Simulation summary

At the r²SCAN level, Ca2Mg3 in P4/mmm shows a real part ε1 of the complex permittivity for 633 nm light of -12 and an Im(ε) at 633 nm of 8.2.
At the r²SCAN level, La2Au4GaGe3 in P-4m2 shows a real part ε1 of the complex permittivity for 633 nm light of 3.0 and an Im(ε) at 633 nm of 20.
According to r²SCAN, CuAuAl4 in P4/mmm has a real part ε1 of the complex permittivity for 633 nm light of -1.1 and an Im(ε) at 633 nm of 4.9.
According to r²SCAN, Pd4InBi in C2/m has a real part ε1 of the complex permittivity for 633 nm light of -11 and an Im(ε) at 633 nm of 16.
At the r²SCAN level, La8Ag2Al in C2/m shows a real part ε1 of the complex permittivity for 633 nm light of -12 and an Im(ε) at 633 nm of 22.
At the r²SCAN level, B2 YbZn in Pm-3m shows a real part ε1 of the complex permittivity for 633 nm light of -6.1 and an Im(ε) at 633 nm of 8.7.
According to r²SCAN, Sr3Ni6As2P4 in Immm has a real part ε1 of the complex permittivity for 633 nm light of -2.4 and an Im(ε) at 633 nm of 5.8.
At the r²SCAN level, Ca5YAu6 in Immm shows a real part ε1 of the complex permittivity for 633 nm light of -5.8 and an Im(ε) at 633 nm of 3.5.
According to r²SCAN, Zr5Pb3As in P63/mcm has a real part ε1 of the complex permittivity for 633 nm light of 3.7 and an Im(ε) at 633 nm of 21.
According to r²SCAN, Y3Sc4Pd4 in Immm has a real part ε1 of the complex permittivity for 633 nm light of -2.6 and an Im(ε) at 633 nm of 15.
At the r²SCAN level, Sc2Ir2O7 in Fd-3m shows a real part ε1 of the complex permittivity for 633 nm light of 4.7 and an Im(ε) at 633 nm of 0.13.
According to r²SCAN, Ba2Ag4Ga3Ge in P-4m2 has a real part ε1 of the complex permittivity for 633 nm light of -11 and an Im(ε) at 633 nm of 17.